Compound, Space group, System, expt., Method, Calculated Eg^dir [eV]
Mg1 Se1, P4_2/mnm, -, "Mg1 Se1 (zinc blende, F-43m): band gap = 4.05 eV (300 K)", BEEF-vdW, 2.661
CaZrO3, R3c, -, -, HSEsol, 6.091
rhombohedral Al4C3, -, +2.4% uniaxial strain parallel to [11-20], -, CAM-B3LYP, 6.137
Li1 Nb1 S3, R3c, -, -, hybrid DFT (HSE06), 1.715
C20H17ClN2O4, P1, at p = 4 GPa, -, vdW-DF-cx, 3.103
Lu2 O4 Sr1, Cmcm, -, -, r2SCAN+rVV10, 3.535
CaMg3Se4, Cm, -, -, r2SCAN+D4, 3.195
Ge1 Si3, P-4m2, (001) plane strained biaxially by +1.5%, -, sX-LDA, 0.680